Simulation summary

Holes in As2Te2Se (space group R-3m) was studied in HSE06 + spin-orbit coupling, where its peak thermoelectric power factor per relaxation time at room temperature equals 22 ×10¹⁰ W/(m K² s) and its peak thermoelectric power factor per relaxation time at 600 K equals 60 ×10¹⁰ W/(m K² s).
Within r2SCAN + spin-orbit coupling, electrons as charge carriers in Ho2O2S (space group No. 164) is found to have a peak thermoelectric power factor per relaxation time at room temperature of 6.6 ×10¹⁰ W/(m K² s), a peak thermoelectric power factor per relaxation time at 600 K of 20 ×10¹⁰ W/(m K² s) and a peak thermoelectric power factor per relaxation time at 900 K of 39 ×10¹⁰ W/(m K² s).
Within HSE06 + spin-orbit coupling, holes in hexagonal perovskite Ta4Ba5O15 is found to have a peak thermoelectric power factor per relaxation time at room temperature of 6.9 ×10¹⁰ W/(m K² s), a peak thermoelectric power factor per relaxation time at 600 K of 15 ×10¹⁰ W/(m K² s) and a peak thermoelectric power factor per relaxation time at 900 K of 20 ×10¹⁰ W/(m K² s).
Within r2SCAN + spin-orbit coupling, holes in magnesium zinc sulfide (MgZnS2) (space group No. 8) is found to have a peak thermoelectric power factor per relaxation time at room temperature of 20 ×10¹⁰ W/(m K² s), a peak thermoelectric power factor per relaxation time at 600 K of 49 ×10¹⁰ W/(m K² s) and a peak thermoelectric power factor per relaxation time at 900 K of 72 ×10¹⁰ W/(m K² s).
Within HSE06 + spin-orbit coupling, electrons as charge carriers in HgAg2SiTeS3 (space group No. 8) is found to have a maximum PF/τ at room temperature with a Seebeck coefficient of at least 100 μV/K in magnitude of 1.8 ×10¹⁰ W/(m K² s), a maximum PF/τ at 600 K with a Seebeck coefficient of at least 100 μV/K in magnitude of 5.2 ×10¹⁰ W/(m K² s) and a maximum PF/τ at 900 K with a Seebeck coefficient of at least 100 μV/K in magnitude of 22 ×10¹⁰ W/(m K² s).
Within r2SCAN + spin-orbit coupling, electrons in Cu2CdSiSe2S2 (space group Fmm2) is found to have a maximum PF/τ at 600 K with a Seebeck coefficient of at least 100 μV/K in magnitude of 4.5 ×10¹⁰ W/(m K² s) and a maximum PF/τ at 900 K with a Seebeck coefficient of at least 100 μV/K in magnitude of 10 ×10¹⁰ W/(m K² s).
Electrons as charge carriers in Ca2BN2F (space group No. 62) was studied in r2SCAN + spin-orbit coupling, where its peak thermoelectric power factor per relaxation time at room temperature equals 12 ×10¹⁰ W/(m K² s), its peak thermoelectric power factor per relaxation time at 600 K equals 32 ×10¹⁰ W/(m K² s) and its peak thermoelectric power factor per relaxation time at 900 K equals 51 ×10¹⁰ W/(m K² s).
Electrons as charge carriers in rhodium uranium oxide (Rh2UO6) (space group No. 136) was studied in r2SCAN + spin-orbit coupling (remark: The undoped crystal's own electrons and holes change the coefficient by 10 μV/K or more up to 10¹⁸ per cm³ at 300 K, up to 10²⁰ at 600 K and up to 10²¹ at 900 K, and the second set's often at heavier doping and lower temperature too. Those values, of which some even have their sign reversed, hang on the gap, and on giving electrons and holes the same relaxation time. r2SCAN usually makes a gap too narrow. HSE06 gives these bands a gap of 1.96 eV; The electrons are so heavy that they may hop rather than move in bands, which the calculation assumes), where its peak thermoelectric power factor per relaxation time at room temperature equals 5.5 ×10¹⁰ W/(m K² s), its peak thermoelectric power factor per relaxation time at 600 K equals 3.5 ×10¹⁰ W/(m K² s) and its peak thermoelectric power factor per relaxation time at 900 K equals 0.22 ×10¹⁰ W/(m K² s).
Electrons as charge carriers in K3Rh(C2O4)2Cl2·4H2O (space group No. 12) was studied in HSE06 + spin-orbit coupling (remark: The electrons are so heavy that they may hop rather than move in bands, which the calculation assumes), where its peak thermoelectric power factor per relaxation time at room temperature equals 6.3 ×10¹⁰ W/(m K² s), its peak thermoelectric power factor per relaxation time at 600 K equals 6.0 ×10¹⁰ W/(m K² s) and its peak thermoelectric power factor per relaxation time at 900 K equals 4.8 ×10¹⁰ W/(m K² s).
Within r2SCAN + spin-orbit coupling, electrons in beta′-As2Te3 (space group P21/m) (remark: The undoped crystal's own electrons and holes change the coefficient by 10 μV/K or more up to 10¹⁹ per cm³ at 600 K and up to 10²⁰ at 900 K, and the second set's often at heavier doping and lower temperature too. Those values hang on the gap, and on giving electrons and holes the same relaxation time. r2SCAN usually makes a gap too narrow. In the DFT code and without spin-orbit coupling, HSE06 gives these bands a gap of 0.62 eV) is found to have a maximum PF/τ at room temperature with a Seebeck coefficient of at least 100 μV/K in magnitude of 10 ×10¹⁰ W/(m K² s).
Electrons as charge carriers in HfAg2As2O6 (space group No. 12) was studied in HSE06 + spin-orbit coupling, where its peak thermoelectric power factor per relaxation time at room temperature equals 3.1 ×10¹⁰ W/(m K² s), its peak thermoelectric power factor per relaxation time at 600 K equals 8.3 ×10¹⁰ W/(m K² s) and its peak thermoelectric power factor per relaxation time at 900 K equals 14 ×10¹⁰ W/(m K² s).
Holes in cadmium zinc selenide (CdZnSe2) (space group No. 31) was studied in r2SCAN + spin-orbit coupling, where its maximum PF/τ at room temperature with a Seebeck coefficient of at least 100 μV/K in magnitude equals 4.2 ×10¹⁰ W/(m K² s).